DFT results

Q: What does G0W0@r2SCAN give for KBaPbTaO6 (F-43m)?
A: The complexity factor of the electrons by G0W0 is 2.9, the electron mass by G0W0, in the lightest direction is 0.30 mₑ, the electron mass by G0W0, in the heaviest direction is 0.30 mₑ, the assured complexity factor of the electrons by G0W0 is 2.9 and the assured density-of-states mass of the electrons by G0W0 is 0.61 mₑ.